Within r²SCAN + SOC, p-type carriers in BaBi4O6Br2 (space group No. 139) (remark: The undoped crystal's own electrons and holes change the coefficient by 10 μV/K or more up to 10²¹ per cm³ at 300 K, up to 10²¹ at 600 K and up to 10²¹ at 900 K, and the second set's often at heavier doping and lower temperature too. Those values, of which some even have their sign reversed, hang on the overlap, and on giving electrons and holes the same relaxation time. r2SCAN can close a real gap) is found to have a maximum PF/τ at 300 K of 0.12 ×10¹⁰ W/(m K² s), a maximum PF/τ at 600 K of 0.37 ×10¹⁰ W/(m K² s) and a maximum PF/τ at 900 K of 0.38 ×10¹⁰ W/(m K² s).
F on S's site in Bi2AsS2 (space group C2/m) (site 4i at 0.33 0 0.42) was studied in r²SCAN+rVV10 with HSE06 band edges (remark: further charges may be stable), where its E(+1/-1) - E_VBM equals 0.62 eV and its E_CBM - E(+1/-1) equals 0.05 eV.
Ni2V4O9 (space group Cc) was studied in r²SCAN+U+rVV10, where its volume equals 9.8 A^3/atom.
Li2MnH5 (space group No. 31) was studied in r²SCAN shifted to the HSE06 gap, where its n(0) equals 2.95, its electronic part of the relative permittivity (εel) equals 8.69, its refractive index at 589 nm equals 2.64, its long-wavelength Δn equals 0.726, its birefringence value (Δn) at λ = 589 nm equals 0.908 and its photon energy at which the direct absorption coefficient reaches 1 μm⁻¹ equals 1.51 eV.
Within PET-OMat-S (machine-learned potential), TiCu2Ga5 (space group No. 139) (remark: without LO-TO splitting) is found to have a highest-frequency Γ mode without LO–TO splitting of 230 1/cm.
CaAuSi (space group P-6m2) was studied in r2SCAN, where its unscreened free-carrier plasma energy ħω_p equals 5.44 eV, its minimum Drude plasma frequency over polarization directions equals 4.52 eV, its lowest plasmon energy equals 3.38 eV, its transparency window width above the plasmon energy equals 0.00 eV, its plasmonic FOM (−Re ε/Im ε) at 633 nm equals 0.71 and its solar energy absorption of an opaque layer equals 42 %.
Within r2SCAN, SmAuSb2 (space group No. 129) is found to have a ⟨v_F²⟩^(1/2) of 0.79 ×10⁶ m/s, a logarithmic moment ωln of the Eliashberg function of 9.3 meV, a λ-weighted rms phonon frequency √⟨ω²⟩ of 12 meV, a λ⟨(ħω)²⟩ of 66 meV², an energy below which phonons contribute 50% of the EPC constant λ of 11 meV and a ħω_max of 19 meV.
Within PBEsol, PdCu2F5 (space group No. 12) is found to have a ρ_calc of 4.805 g/cm³, a mean nearest-neighbour (NN) spacing of 1.886 Å, an a-axis lattice constant of 6.063 Å, a cell length b of 10.18 Å, a lattice parameter c of 4.168 Å and a conventional unit cell angle β of 118.0 deg.